Li2AgPS4 (space group No. 31)
functional: r²SCAN shifted to the HSE06 gap
refractive index n along [100] at λ = 589 nm: 2.33
RI at 589 nm (along b): 2.23
n (E ∥ c, λ = 589 nm): 2.28

OsP3O9 (space group No. 2)
functional: DFT-r2SCAN
formation energy per atom: -1.91 eV/atom

CaO3 (space group No. 41), +1% biaxial strain in the (001) plane
functional: DFT-PBEsol
remark: without LO-TO splitting
highest optical phonon frequency at Γ: 926 cm^-1

CsTl2SrCl5 (space group No. 71)
functional: r²SCAN+rVV10 shifted to the HSE06 gap
refractive index n along [100] at λ = 589 nm: 1.78
RI at 589 nm (along b): 1.79
n (E ∥ c, λ = 589 nm): 1.85

RhPdGe2 (space group Pmn21)
functional: DFT-r2SCAN
interband imaginary permittivity ε″ at 0.5 eV: 14
interband imaginary permittivity ε″ at 0.75 eV: 12
interband imaginary permittivity ε″ at 1 eV: 17
interband imaginary permittivity ε″ at 1.25 eV: 23
interband imaginary permittivity ε″ at 1.5 eV: 23
interband imaginary permittivity ε″ at 2 eV: 22

Ru2SeS3 (space group P21)
functional: DFT-r2SCAN
remark: signs depend on the cell's orientation
second-order NLO tensor element d23: 7.23 pm/V
second-order NLO tensor element d16: 5.40 pm/V
second-order NLO tensor element d14: -4.53 pm/V
second-order NLO tensor element d22: -3.49 pm/V

AgCu2AlS4 (space group No. 121)
functional: PBEsol+DMFT
maximum dynamically screened moment of a d shell in the paramagnetic state: 0.030 Bohr magnetons
largest instantaneous d-shell magnetic moment: 0.451 Bohr magnetons
quasiparticle mass enhancement 1/Z: 1.014

Mo(110) on top of N-ended MoN(11−20) (δ-MoN type)
functional: r²SCAN+rVV10
work of separation W_sep: 3.59 J/m^2
work of adhesion (limited to the metal's work of cohesion): 3.59 J/m^2
contact angle θ: 86.3 deg
interfacial distance: 1.15 Å

CaAu4Sb2 (space group No. 166)
functional: PET-MAD-S 1.6 (machine-learned potential)
lowest optical phonon frequency at Γ (imaginary shown as negative): -36.18 cm^-1

YCuOS (space group No. 59)
functional: DFT-r2SCAN
elastic tensor component C11: 188 GPa
elastic tensor component C12: 65.6 GPa
elastic tensor component C13: 72.7 GPa
elastic tensor component C22: 177 GPa
elastic tensor component C23: 75.2 GPa
elastic tensor component C33: 147 GPa

PtAgZn4 (space group C2/m)
functional: DFT-r2SCAN
Pt-5d N(EF) per eV per Pt atom: 0.22
Ag-4d N(EF) per eV per Ag atom: 0.031
Zn-3d N(EF) per eV per Zn atom: 0.006

CaMgSi2N4 (space group I-4)
functional: r²SCAN+D4
CBM effective mass: 0.38 m₀

Cu7Al (space group No. 225), neutral vacancy on the Cu sublattice (next to 12 Cu), 32-atom cell
functional: DFT-r2SCAN
density of states within about 0.4 eV of the Fermi energy: 0.283 states/eV per atom

TaOI2 (space group No. 12)
functional: r²SCAN+rVV10
monolayer EA: 4.05 eV
layer thickness z_max − z_min from atomic coordinates: 4.63 Å
basal spacing of the crystal: 7.45 Å
shortest interlayer contact: 4.01 Å

Na3ScPu2S6 (space group C2/m)
functional: DFT-r2SCAN
E_above_hull: 12 meV per atom
E_coh per atom: 4.57 eV/atom
density: 4.86 g cm⁻³
formation energy per atom including spin-orbit coupling: -1.941 eV/atom

MnFe2Ge2 (space group No. 51)
functional: DFT-r2SCAN
elastic tensor component C44: 63.0 GPa
elastic tensor component C55: 58.5 GPa
elastic tensor component C66: 75.4 GPa